Simulation summary

We ran r2SCAN+rVV10 with HSE06 band edges on a tellurium-on-zinc antisite in sphalerite ZnTe and found that its photoluminescence linewidth at room temperature for recombination of a valence-band hole with the defect in charge state -1 is 0.39 eV.
When post-aragonite SrCO3 [Pmmn] is calculated with r2SCAN shifted to the HSE06 gap, the refractive index extrapolated to infinite wavelength is 1.71, the ion-clamped dielectric constant is 2.93, the refractive index at 589 nm is 1.73, the Δn(λ → ∞) is 0.178, the birefringence Δn at 589 nm is 0.187 and the Abbe number (ν$_d$) is 64. Measurements on SrCO3 (Pnma) find a refractive index of 1.61 (at 589 nm). Measurements on SrCO3 (strontianite, Pnma) find a size of the birefringence of 0.148 (at 589 nm).